Crystal	Symmetry	Method	Remark	Result
rock-salt potassium bromide	-	PET-OMAD-S (machine-learned potential)	-	conventional cell volume (Z = 4) 280.9 Å³
arsenic trioxide	Pccn	DFT-PBEsol	doubtful	volume of the unit cell (Z = 4) 311.9 Å³; volume per atom 15.59 Å³
BaPSb	P2_1/m	r2SCAN+rVV10	-	cell volume (6 atoms) 183.0 Å³
Ca2HfO6Ta	R3	DFT-r2SCAN	-	cell volume V (hexagonal axes, 30 atoms) 380.1 Å³; volume per atom 12.67 Å³
HfSSe	P3m1	PET-MAD-S 1.6+D3(BJ) (machine-learned potential)	-	cell volume V (Z = 1) 70.80 Å³
S2SeZn3	I-4m2	LAK	-	conventional cell volume (Z = 2) 257.3 Å³
BiNb2Ta	P4_2/mmc	r2SCAN+rVV10	-	conventional cell volume 152.1 Å³; number of formula units Z 2
wurtzite SiGe	P63mc	DFT-PBE	-	volume of the unit cell 88.41 Å³; number of formula units Z 2